First-principles data

## orthorhombic As1 Au2 Rb1 (Cmcm)
LDA results
heat of formation: -0.23 eV atom⁻¹

## MgCdTeSe (R3m), F on Te's site
r2SCAN+rVV10 with HSE06 band edges results
ZPL position for hole capture by a center of charge 0: 1.08 eV
mean phonon energy ħω for hole capture at q = 0: 14 meV
classical barrier for nonradiative hole capture in charge state 0: 0.01 eV

## Na3CaMg3AlF14 (R-3m)
r2SCAN results
electron DOS effective mass: 0.56 m₀
effective conduction band density of states (300 K): 1.1e+19 cm⁻³
spacing of the two lowest CBs: 2.01 eV
hole mass: 27 m₀
hole DOS effective mass: 19 m₀
valence band effective density of states Nv at 300 K: 2.1e+21 cm⁻³

## YCu5 on AlN(10-10)
r2SCAN with HSE06 band edges results
remark: this method failed its lab check
n-type Schottky barrier height: 2.50 eV
p-type Schottky barrier height: 3.11 eV

## monoclinic ZrO2 (P21/c), O vacancy, 4e (0.43, 0.17, 0.66)
HSE06 results
remark: further charges may be stable
ZPL position for hole capture by a center of charge +1: 3.72 eV
E_rel (h⁺ capture at q = +1): 1.18 eV
mean phonon energy ħω for hole capture at q = +1: 54 meV
lower bound to the Huang-Rhys S factor for hole capture at a centre in charge state +1: 22.0
classical barrier for nonradiative hole capture in charge state +1: 1.36 eV
peak photon energy emitted if hole capture by the +1 charge state is radiative: 2.54 eV

## hexagonal Al3 Pd1 Sn2 Y3 (P-62m)
r2SCAN results
unscreened Drude plasma energy: 3.23 eV
lowest bare plasma energy over all polarisations: 2.71 eV
lowest plasmon frequency: 14.17 eV
αs (opaque sample): 48 %
luminous transmittance T_lum for a 10 nm thin film: 23 %
spectral width of the indefinite-permittivity range: 0.00 eV

## GaAlCrF6 (C2)
r2SCAN+U results
μ_Cr: 3.14 μB

## Ca6Zn5Ga (Cmmm), (010) surface, 15.3 Å film
r2SCAN+SOC results
WF: 3.07 eV

## tetragonal Ga2 S2 Se1 (I41md)
r2SCAN+rVV10 and r2SCAN results
largest longitudinal component of the piezoelectric stress tensor in any direction: 0.10 C/m²
effective d33 along the optimum direction: 2.0 pC/N
maximum piezoelectric strain constant in shear: 3.5 pC/N
magnitude of the hydrostatic piezoelectric coefficient dh: 1.3 pC/N
maximum longitudinal g coefficient: 33.9 mV m/N
highest thickness coupling coefficient k_t²: 0.2 %

## Sr(HSeO3)2 (P-1), holes
r2SCAN + SOC results
thermoelectric power at 600 K and a carrier density of 1e+18 cm⁻³: 722 μV/K
thermoelectric power at 600 K and a carrier density of 1e+19 cm⁻³: 524 μV/K
thermoelectric power at 600 K and a carrier density of 1e+20 cm⁻³: 327 μV/K
thermoelectric power at 600 K and a carrier density of 1e+21 cm⁻³: 142 μV/K

## trigonal Bi2 In2 Te5 (P-3m1), (10-10) slab, top layer Te (out of BiTe2), then BiTe (out of BiTe2) and In2Te
r2SCAN+rVV10 results
WF: 4.74 eV

## orthorhombic La2 S5 Zr1 (Pnma), evaluated at temperature T = 600 K
r2SCAN results
ω at 50% κph accumulation: 45 1/cm
ω at 90% κph accumulation: 132 1/cm

## triclinic Ba2 H18 Mg7 (P-1)
r2SCAN results
electric field gradient (EFG) Vzz at barium nuclei: 2.08 ×10²¹ V/m²
asymmetry parameter of the electric field gradient at Ba: 0.28
Ba quadrupolar coupling constant CQ (absolute value): 11.9 MHz
highest ν_NQR(Ba): 6.01 MHz

## cubic Mn1 Nb6 Tl1 (Pm-3)
HSE06 results
density of states within about 0.2 eV of the Fermi energy: 0.511 states/eV per atom

## cubic Bi1 O6 Ra2 Yb1 (Fm-3m)
r2SCAN results
electron DOS effective mass: 5.1 m₀
effective conduction band density of states (300 K): 2.9e+20 cm⁻³
E(next same-spin CB) − E(lowest CB): 1.27 eV
hole mass: 3.6 m₀
hole DOS effective mass: 5.0 m₀
valence band effective density of states Nv at 300 K: 2.8e+20 cm⁻³

## monoclinic C9H7NO4Zn (C2/c), H vacancy, at (0.23, 0.17, 0.12), Wyckoff 8f
r2SCAN+rVV10 with HSE06 band edges results
ε(+1/0) − Ev: 2.35 eV
donor ionization energy (+1/0): 2.34 eV
acceptor ionization energy (0/-1): 3.19 eV
Ec − ε(0/-1): 1.50 eV

## rhombohedral Al3 Co1 Ta2 (R-3m)
PBEsol+DMFT results
largest long-lived d-shell local moment in the paramagnetic state: 0.258 μB
largest equal-time local magnetic moment of any d shell: 1.404 μB
quasiparticle mass enhancement: 1.195

## tetragonal Nb2 Ru1 V1 (P4/mmm)
r2SCAN results
distance between the nearest niobium and vanadium atoms: 2.72 Å
distance between the nearest niobium and ruthenium atoms: 2.74 Å

## triclinic B2 Fe1 Mn1 O6 (P-1)
r2SCAN+U results
remark: without LO-TO splitting
highest-frequency Γ mode without LO–TO splitting: 1278 1/cm

## CeAl2Ge2 (P-3m1)
r2SCAN results
electric field gradient (EFG) Vzz at aluminum nuclei: -0.41 ×10²¹ V/m²
asymmetry parameter of the electric field gradient at Al: 0.10
Al quadrupolar coupling constant CQ (absolute value): 1.47 MHz
highest ν_NQR(Al): 0.440 MHz
electric field gradient (EFG) Vzz at germanium nuclei: -2.34 ×10²¹ V/m²
asymmetry parameter of the electric field gradient at Ge: 0.15

## Sr2MoO5 (P1), holes
HSE06 + SOC results
remark: The holes are so heavy that they may hop rather than move in bands, which the calculation assumes
thermoelectric power at 900 K and a carrier density of 1e+18 cm⁻³: 855 μV/K
thermoelectric power at 900 K and a carrier density of 1e+19 cm⁻³: 657 μV/K
thermoelectric power at 900 K and a carrier density of 1e+20 cm⁻³: 458 μV/K
thermoelectric power at 900 K and a carrier density of 1e+21 cm⁻³: 260 μV/K

## tetragonal Al1 Nb5 P2 (I4/mcm)
r2SCAN results
energy of the highest-frequency phonon mode: 52 meV

## Zr2Cu/β-Ga2O3 (100) interface
r2SCAN results
specific interfacial energy: -4.76 J m-2

## orthorhombic Ba1 Nb2 O6 (Pbam)
r2SCAN results
electron DOS effective mass: 1.7 m₀
effective conduction band density of states (300 K): 5.4e+19 cm⁻³
spacing of the two lowest CBs: 0.05 eV
hole mass: 2.3 m₀
hole DOS effective mass: 3.1 m₀
valence band effective density of states Nv at 300 K: 1.3e+20 cm⁻³